Simulation summary

According to DFT (PBEsol), Ge3CO8 (C2) has a Debye temperature Θ_D from the average sound velocity of 315.3 K. At the hybrid DFT (HSE06) level, Hf3Ni (P4/mmm) shows a Debye temperature Θ_D from the average sound velocity of 244.4 K. At the DFT (PBEsol) level, Ti2TaNb (P2_1/m) (superlattice with a 2 + 2 repeat) shows a Debye temperature Θ_D from the average sound velocity of 250.8 K. According to DFT (PBEsol), Sc2ZrZn (P4mm) has a Debye temperature Θ_D from the average sound velocity of 307.0 K. According to DFT (PBEsol), Cd2YAsO6 (R3) has a Debye temperature Θ_D from the average sound velocity of 474.4 K. At the DFT (PBEsol) level, Sc2PdAg (P4/mmm) shows a Debye temperature Θ_D from the average sound velocity of 274.6 K. At the DFT (PBEsol) level, Mg2NaAlTe4 (I-42m) shows a Debye temperature Θ_D from the average sound velocity of 158.6 K. According to DFT (PBEsol), ZnGa2SnN4 (I-4) has a Debye temperature Θ_D from the average sound velocity of 522.7 K. At the DFT (PBEsol) level, NaLi2LaP2 (P-3m1) shows a Debye temperature Θ_D from the average sound velocity of 440.9 K. According to DFT (r2SCAN), kesterite Cu2ZnSiS4 has a Debye temperature Θ_D from the average sound velocity of 394.0 K. According to DFT-LDA, Sr2BiI (R-3m) has a Debye temperature Θ_D from the average sound velocity of 167.4 K. According to DFT (PBEsol), Cd2Mg4Se3Te3 (P3m1) has a Debye temperature Θ_D from the average sound velocity of 190.3 K. According to DFT (PBEsol), Ba3Zn2Ge2 (Immm) has a Debye temperature Θ_D from the average sound velocity of 182.3 K. According to PET-OMAD-S (machine-learned potential), PbZnCd2SSe3 (Pm) has a Debye temperature Θ_D from the average sound velocity of 124.0 K. According to DFT (PBEsol), Y2ZnIn (P4/mmm) has a Debye temperature Θ_D from the average sound velocity of 277.4 K. At the DFT (r2SCAN) level, SrCaGeO4 (Cmcm) shows a Debye temperature Θ_D from the average sound velocity of 587.4 K.